r²SCAN+U gives PtCoBa2O6 (P-3m1, no. 164) a net magnetic moment μ of 0.0 μB per atom.
r2SCAN gives Rh14FeMo (P4/mmm, no. 123) a net magnetic moment μ of 0.0 μB per atom.